ZnIn$_2$SnO$_6$ (R3)
functional: r2SCAN
bulk elastic modulus: 166 GPa